Calculated properties

With r2SCAN+rVV10, we obtain for the chalcopyrite CaGeN2(110)/cubic C(110) interface a minimum interfacial distance of 1.47 Å. With r2SCAN+rVV10, we obtain for the trigonal Co2AlSi2(01-11)/orthorhombic Ba2In2O5(100) interface a minimum interfacial distance of 1.61 Å. Calculations on the TaN(10-11) [P-62m]/orthorhombic ZnSiN2(010) interface with r2SCAN+rVV10 yield a minimum interfacial distance of 1.78 Å and a potential step due to the interface dipole of 0.132 eV. Calculations on the fcc Co(100)/orthorhombic LiB3O5(100) interface with r2SCAN+rVV10 yield a minimum interfacial distance of 2.10 Å and a potential step due to the interface dipole of 0.24 eV.